According to r²SCAN, SrY2Si3O10 [P4/mmm] has a volume of the unit cell of 168.6 Å³, a number of atoms in the cell of 16 and a volume per atom of 10.54 Å³. At the r2SCAN+rVV10 level, C30H34 [P-1] shows a volume of the unit cell (Z = 1) of 540.8 Å³. At the GGA-PBEsol level, Sc5Bi [Cmmm] shows a volume of the unit cell (12 atoms) of 279.0 Å³. At the r²SCAN level, TiTa2N2 [#166] shows a volume of the unit cell (hexagonal axes) of 177.0 Å³ and a number of formula units Z of 3. According to GGA-PBE, La2MnN2Cl2 [#139] has a volume of the unit cell (14 atoms) of 259.8 Å³. According to r2SCAN+rVV10, Pt2SiS6 [#148] has a volume of the unit cell (hexagonal axes, Z = 3) of 512.2 Å³. At the MACE-MPA-0 (machine-learned potential) level, Ta2NbC3 [#63] shows a volume of the unit cell of 270.5 Å³ and a number of atoms in the cell of 24. At the r2SCAN+rVV10 level, Cd2Mn3Te5 [#160] shows a volume of the unit cell (hexagonal axes, Z = 3) of 769.8 Å³ and a volume per atom of 25.66 Å³. According to GGA-PBEsol, IrRuNi2Si4 [#6] has a volume of the unit cell of 102.2 Å³, a number of atoms in the cell of 8 and a volume per atom of 12.78 Å³. According to r2SCAN+rVV10, BaAg2ThBr8 [#2] has a volume of the unit cell of 402.0 Å³, a number of atoms in the cell of 12 and a volume per atom of 33.50 Å³. At the LAK level, InScN2 [P3m1] shows a volume of the unit cell of 61.88 Å³ and a number of atoms in the cell of 4. According to GGA-PBEsol, LaPtPdIn [#160] has a volume of the unit cell (hexagonal axes) of 259.0 Å³ and a number of formula units Z of 3. At the PET-MAD-S 1.6 (machine-learned potential) level, Zr3Si3N8 [Pm] shows a volume of the unit cell (Z = 1) of 190.9 Å³. According to r²SCAN, Rb4Ba6Ni5Ir5O30 [#166] has a volume of the unit cell (hexagonal axes, Z = 3) of 2068 Å³. According to GGA-PBE, Ti3GeS4O [#187] has a volume of the unit cell of 160.6 Å³, a number of atoms in the cell of 9 and a volume per atom of 17.85 Å³. At the r²SCAN level, tricopper germanide [#63] shows a volume of the unit cell of 395.8 Å³, a number of formula units Z of 8 and a volume per atom of 12.37 Å³. At the GGA-PBEsol level, ordered LaP0.25Sb0.25As0.5 [#65] shows a volume of the unit cell of 467.5 Å³, a number of atoms in the cell of 16 and a volume per atom of 29.22 Å³. At the r²SCAN level, Sr3AsClBr2 [#123] shows a volume of the unit cell (Z = 1) of 238.4 Å³. According to r2SCAN+rVV10, Ag2CuO(SeO3) [Pc] has a volume of the unit cell of 864.0 Å³ and a number of formula units Z of 8. At the r²SCAN level, TaNi2Pt [#139] shows a volume of the unit cell (Z = 2) of 106.2 Å³. At the PET-MAD-S 1.6 (machine-learned potential) level, Ir3Rh5Sn4 [#6] shows a volume of the unit cell of 190.1 Å³ and a number of atoms in the cell of 12. According to SCAN, EuSnN2 [P3m1] has a volume of the unit cell of 71.22 Å³, a number of atoms in the cell of 4 and a volume per atom of 17.81 Å³. According to HISS, Ir5Co [P4/mmm] has a volume of the unit cell of 82.57 Å³ and a number of atoms in the cell of 6. At the MS-B86bl level, D019 Fe3Ga [P63/mmc] shows a volume of the unit cell (8 atoms) of 95.79 Å³.